{"compound": "orthorhombic Ir1 V1 Zr1", "space_group": "Amm2", "system": "(211) surface", "method": "r2SCAN", "surface energy [J m-2]": 2.60}
{"compound": "tetragonal Si1 Ta1 Te1", "space_group": "P4/nmm", "method": "TPSS", "electronic density of states near the Fermi level (within about 0.4 eV) [states/eV per atom]": 0.433}